Simulation summary

Crystal & Space group & System & Functional & Remark & Result \\
\hline
CuHg2AlS4 & I-4 & neutral Cu vacancy, Cu-rich & DFT (r2SCAN) & - & defect formation energy 0.87 eV \\
C4H10N2O10Zn & C2/c & (100) surface, ending in O over 2 H, from the bulk band edges & r2SCAN+rVV10 & - & VBM depth below vacuum 7.34 eV \\
orthorhombic TmPtAl & Pnma, no. 62 & - & DFT (r2SCAN) & metallic, and in good metals electrons carry most of the heat & κel at 300 K from the Wiedemann–Franz relation 27 W m-1 K-1; bulk/shear modulus ratio 2.99; longitudinal speed of sound 4.03 km s⁻¹; transverse elastic wave velocity vt 1.94 km s⁻¹; mean sound velocity vm 2.18 km s⁻¹; θD 244 K; minimum lattice contribution to the thermal conductivity 0.62 W m-1 K-1 \\
monoclinic NiCl2·2H2O & C2/m, no. 12 & - & r2SCAN+U+rVV10 & - & Weiss temperature 7.5 K \\
monoclinic Ca2GaTaO6 & P2_1/c, no. 14 & - & DFT (r2SCAN) & - & wavenumber of the most intense infrared band 229 cm⁻¹; absolute infrared intensity of the most intense band 1300 km/mol; IR intensity summed over all modes 10377 km/mol; frequency of the highest polar LO mode 756 cm⁻¹ \\
tetragonal YScMgRu & P4mm, no. 99 & - & DFT (r2SCAN) & - & elastic stiffness C11 159 GPa; elastic stiffness C12 32.4 GPa; elastic stiffness C13 47.0 GPa; elastic stiffness C33 65.3 GPa; elastic stiffness C44 41.3 GPa; elastic stiffness C66 19.1 GPa \\
orthorhombic Ca3Sb4 & Cmcm, no. 63 & - & r2SCAN+rVV10 & - & smallest antimony–antimony separation d_min 3.06 Å; first-neighbor distance r(Ca–Sb) 3.16 Å \\
BaCaO2 & R-3m & - & DFT (r2SCAN) & - & enthalpy of formation -2.89 eV per atom \\
cubic CaTiO3 & Pm-3m & (100) surface, ending in TiO2 over CaO, from the bulk band edges & DFT (r2SCAN) & - & VBM depth below vacuum 5.88 eV \\
film of silver(111) [Fm-3m] on Hf2Te(001) [C2/m] & - & - & r2SCAN+rVV10 & - & interfacial work of separation 1.35 J m⁻²; smallest cross-interface atomic separation 2.87 Å; contact potential 1.10 eV \\
monoclinic SrAgGa & C2/m, no. 12 & - & DFT (r2SCAN) & - & intraband plasma frequency 3.45 eV; r.m.s. Fermi speed 5.41 ×10⁵ m/s; ρ0 × λ 26.5 ×10⁻¹⁶ Ω m²; smallest intraband plasma frequency 2.41 eV; ωp,max 3.97 eV; figure of merit ρλ along the optimal transport axis 19.9 ×10⁻¹⁶ Ω m² \\
Cr3S4-type FeTi2S4 & C2/m, no. 12 & - & hybrid DFT (HSE06) & - & effective mass of holes mh along the highest-mass direction 0.83 m_0; density-of-states mass md* for holes 0.89 m_0; valence band effective density of states Nv at 300 K 2.1e+19 cm^-3 \\
cubic Cu4MnS4 & P-43m, no. 215 & - & DFT (r2SCAN) & - & bulk modulus 79 GPa \\
monoclinic AuO & C2/c, no. 15 & - & SOGGA11 & - & density of states within about 0.4 eV of the Fermi energy 0.226 states/eV per atom \\
PKU-5 (Al4B6O15) & - & (11-20) surface, ending in O over B, from the bulk band edges & DFT (r2SCAN) & - & surface electron affinity (EA) 1.46 eV \\
rhombohedral CdMn2GeO6 & R3, no. 146 & same cell size and shape as MgMn2GeO6 & DFT (r2SCAN) & - & highest spin magnetic moment among all atomic sites 4.349 μ_B \\